First-principles data

DFT (r2SCAN) predicts that the Mg15BeSi16As24P8(12-2) surface (P1) has a surface energy γ of 0.8 J m⁻².
DFT (r2SCAN) gives Ca3Ti2VN6 (P-1) a shear elastic modulus of 59 GPa and a Young's modulus of 154 GPa.
DFT (r2SCAN) gives the DyPd2Sn(111) surface (Fm-3m) (top layer a half layer of Dy, then Pd) a tensile surface stress τ averaged over in-plane directions of 2.7 N/m.
DFT (r2SCAN) gives a neutral Rh-on-Co antisite defect (next to 8 Co and 4 Pt) in RhCo5Pt2 (I4/mmm) (32-atom supercell, referenced to the pure elements) a ΔEf of 0.1 eV.
DFT (r2SCAN) predicts that LaPdGa2 (R-3m) has an interband ε2 at 0.5 eV of 81, an interband ε2 at 0.75 eV of 54, an interband ε2 at 1 eV of 33, an interband ε2 at 1.25 eV of 19, an interband ε2 at 1.5 eV of 14 and an interband ε2 at 2 eV of 8.1.
r2SCAN with HSE06 band edges gives a vacant Ba site in Ba2TiOF6 (Cc) (Wyckoff position 4a at (0, 0.12, 0), chemical potentials most favourable to the defect) (remark: further charges may be stable) a defect formation energy at the valence band maximum (q = +2) of 2.75 eV, a defect formation energy at the valence band maximum (q = +1) of 3.50 eV, a defect formation energy at the valence band maximum (q = 0) of 4.93 eV, a defect formation energy at the valence band maximum (q = -1) of 6.29 eV and a defect formation energy at the valence band maximum (q = -2) of 8.71 eV.
DFT (r2SCAN) predicts that La3Au8Ge3 (C2/m) has an average volume of lanthanum atoms by Bader partitioning of 21.1 Å3, an average volume of gold atoms by Bader partitioning of 22.8 Å3 and an average volume of germanium atoms by Bader partitioning of 17.6 Å3.
DFT (r2SCAN) gives K6Ta3Nb3O12(BO3)4 (Pmc21) a K0 of 147 GPa.